Calculated properties

r2SCAN meta-GGA gives ZnBe4S5 (I-4) a heat of formation of -1.17 eV/atom.